Simulation summary

At the r²SCAN+rVV10 level, SrCuScTe₃ [Cmcm] shows a ratio of bulk to shear moduli (K/G) of 2.10, a compressional wave velocity of 3.62 km/s, a S-wave velocity V_S of 1.95 km/s, an average sound speed v_avg of 2.18 km/s, a Θ_D of 215 K and a κ_ph,min of 0.46 W/(m·K). According to r²SCAN+SOC, Y₆BiO₁₂ [R-3] (uniaxial strain ε = -1.6% along [0001]) has an electronic DOS in a window of about ±0.4 eV centered on the Fermi energy of 0.572 states/eV per atom, an E_strain of 2.391 meV per atom and a uniaxial stress (tension positive) of -3.461 GPa. According to r2SCAN meta-GGA, an interstitial carbon atom complexed with a nitrogen substitutional (Cᵢ–N_Si) in Si has a binding energy E_b ((N_Si-Cᵢ)• from N_Si• + Cᵢ×, isolated defects minus complex) of 3.19 eV, a binding energy E_b ((N_Si-Cᵢ)× from N_Si× + Cᵢ×, isolated defects minus complex) of 3.19 eV and a binding energy E_b ((N_Si-Cᵢ)′ from N_Si′ + Cᵢ×, isolated defects minus complex) of 3.16 eV. According to HSE06+SOC, holes in Y₂Zr₂O₇ pyrochlore has an absolute Seebeck coefficient S(T = 900 K) at doping level N = 1e+18 cm⁻³ of 828 μV/K, an absolute Seebeck coefficient S(T = 900 K) at doping level N = 1e+19 cm⁻³ of 630 μV/K, an absolute Seebeck coefficient S(T = 900 K) at doping level N = 1e+20 cm⁻³ of 431 μV/K and an absolute Seebeck coefficient S(T = 900 K) at doping level N = 1e+21 cm⁻³ of 232 μV/K. At the r2SCAN meta-GGA level, the (0001) surface of Ti3SnN2 [P63/mmc] shows a work function of 4.91 eV. At the HSE06 hybrid DFT level, ZrTe₄ [P4/mcc] shows an E_f of -0.68 eV per atom. According to r²SCAN+rVV10, C12H16Br2N2Na2O7S2 [C2] has an electron effective mass at 6° from c* of 5.4 m_0, an electron effective mass along [010] of 6.2 m_0 and an effective electron mass at 6° to the a direction of 30 m_0. According to PBEsol+DMFT, hexagonal MoP ((11-20) biaxial strain, ε = -1.5%) has a maximum dynamically screened moment of a d shell in the paramagnetic state of 0.057 Bohr magnetons, a largest instantaneous d-shell moment m_inst of 1.711 Bohr magnetons and a quasiparticle mass renormalization of 1.090. According to r2SCAN meta-GGA, VPd₂Au [Pmmm] (remark: metallic, and in good metals electrons carry most of the heat) has a ratio of bulk to shear moduli (K/G) of 2.58, a compressional wave velocity of 4.56 km/s, a S-wave velocity V_S of 2.30 km/s, an average sound speed v_avg of 2.58 km/s, a Θ_D of 310 K and a κ_ph,min of 0.83 W/(m·K). At the r²SCAN+rVV10 level, MoCr₂Mn₂(215) surface [I4/mmm] shows a surface energy of 2.65 J/m². According to r2SCAN meta-GGA, La₂PdZn₄Si₃ [P-4m2] has a ħω_p of 3.36 eV, an rms Fermi velocity ⟨v_F²⟩^(1/2) of 4.71 ×10⁵ m/s, a product of electrical resistivity ρ and carrier mean free path λ of 22.9 ×10⁻¹⁶ Ω m², a minimum plasma energy ħω_p of 2.11 eV, a maximum Drude plasma frequency of 3.84 eV and a resistivity–mean free path product along the best axis of 18.4 ×10⁻¹⁶ Ω m². At the r²SCAN shifted to the HSE06 gap level, Cs₂SiH₅F [I4mm] shows a refractive index at 589 nm (E ⊥ c) of 1.70 and a refractive index along the c axis at 589 nm of 1.67.